* PtZn7 [Fm-3m, no. 225]: DFT-r2SCAN cell volume (Z = 4) 448.5 Å³, volume per atom 14.02 Å³
* CsRbPb2I6 [Pmn21, no. 31]: DFT (LDA) cell volume 805.9 Å³, number of atoms in the cell 20, volume per atom 40.30 Å³
* delafossite copper indium oxide: MACE-MPA-0 (machine-learned potential) cell volume (hexagonal axes) 172.8 Å³, number of formula units Z 3
* Zr2SnSe5 [Cm, no. 8]: r²SCAN+rVV10 cell volume (16 atoms) 436.3 Å³, volume per atom 27.27 Å³
* Cd6PAs3 [R-3m, no. 166]: SevenNet-0 (machine-learned potential) cell volume (hexagonal axes) 793.8 Å³, number of formula units Z 3
* Cd7Sb [P4/mmm, no. 123]: DFT-r2SCAN cell volume (Z = 1) 183.3 Å³
* La2GaAl2Ge [P-6m2]: WC cell volume 140.8 Å³, number of atoms in the cell 6, volume per atom 23.46 Å³
* WNb2C3 [P-3m1]: CHGNet 0.3.0 (machine-learned potential) cell volume 66.68 Å³, number of atoms in the cell 6
* Cd6S5Te [Cm, no. 8]: DFT-r2SCAN cell volume 644.8 Å³, number of formula units Z 2
* Ti3Mn5Al [P63/mcm, no. 193]: DFT-PBEsol cell volume 454.3 Å³, number of formula units Z 4
* TiTaC2 [P4/mmm]: WC cell volume (Z = 1) 42.11 Å³
* Rb2KAlF6 [Fm-3m, no. 225]: DFT-PBEsol cell volume 649.1 Å³, number of atoms in the cell 40